Computed values

* SrY5Ag6 in Cmmm, #65: r2SCAN ΔHf -0.29 eV/atom
* Hf4C2AsS in P-6m2, #187: TPSS (remark: doubtful: it includes the strain energy of another functional's geometry) ΔHf -1.28 eV/atom
* Mn2Fe5Pt in Imm2, #44: PBEsol (remark: not the ground state) ΔHf -0.01 eV/atom
* Ga5N2PSbAs in Cm, #8: PET-MAD-S 1.6 (machine-learned potential) ΔHf -0.19 eV/atom
* Na3(CO3)2 in Pnnm, #58: r2SCAN ΔHf -1.69 eV/atom
* SrAl2Ge2O8 in P-3, #147: r2SCAN ΔHf -2.67 eV/atom
* Ni2GaSnAl in P2/m, #10: LDA (remark: doubtful: it includes the strain energy of another functional's geometry) ΔHf -0.39 eV/atom
* In3AlN4 in Cm, #8: r²SCANh ΔHf -0.42 eV/atom
* TaB in I41/amd, #141: r2SCAN ΔHf -0.86 eV/atom
* Ca2Ce3PuN6 in C2/m, #12: r2SCAN ΔHf -1.55 eV/atom
* Nb2MnB2 in P4/mbm, #127: r2SCAN ΔHf -0.64 eV/atom
* Rb2ThS3 in C2/m, #12: r²SCAN+rVV10 ΔHf -1.95 eV/atom
* RbK2CrO4 in Fmm2, #42: r²SCAN+U ΔHf -1.96 eV/atom
* NiRhF4 in P-1, #2: r²SCAN+U ΔHf -1.82 eV/atom
* Tl2RhF6 in P-3m1, #164: r2SCAN ΔHf -1.93 eV/atom
* NbP2 in C2/m: SG4 ΔHf -0.83 eV/atom
* Y2Cu3Zn in Cm, #8: HSE06 (remark: doubtful: it includes the strain energy of another functional's geometry) ΔHf -0.28 eV/atom
* LaRh3In4 in Im-3m: LAK ΔHf -0.03 eV/atom
* NdSmBr5 in P21/m, #11: r²SCAN+rVV10 ΔHf -2.10 eV/atom
* CaCrSb in P4/nmm, #129: r²SCAN+rVV10 ΔHf -0.70 eV/atom
* MgRu5 in Pm: r2SCAN ΔHf 0.03 eV/atom
* Zr6RuZn in I4/mmm, #139: r2SCAN ΔHf -0.22 eV/atom
* HfZr2 in Cmcm, #63: PBEsol ΔHf 0.00 eV/atom
* Pt4Au in R-3m, #166: PBEsol ΔHf 0.02 eV/atom
* Zr5S2Se6Te2 in P3m1, #156: optB88-vdW (remark: doubtful: it includes the strain energy of another functional's geometry) ΔHf -1.44 eV/atom
* NiPd2Cu3 in P-1, #2: r2SCAN ΔHf -0.03 eV/atom
* K2LiBS3 in C2, #5: r2SCAN ΔHf -1.23 eV/atom
* SeO2 in P42/mbc, #135: r2SCAN ΔHf -0.70 eV/atom [lab value: formation enthalpy -56.4 kcal/mol (298 K)]
* ScHf2AlC in P4/mmm, #123: r2SCAN ΔHf -0.61 eV/atom
* Ti2CoP in Amm2, #38: SevenNet-0 (machine-learned potential) ΔHf -0.91 eV/atom
* LaNiAs in P63/mmc, #194: PET-OMat-S (machine-learned potential) ΔHf -1.08 eV/atom
* FrLiCdSe2 in I-4m2, #119: r²SCAN+rVV10 ΔHf -1.23 eV/atom